Calculated properties

PBEsol with the coupling to phonons gives orthorhombic CuS (Cmcm, orthorhombic) an electronic heat capacity coefficient γel of 1.74 mJ/(mol K²).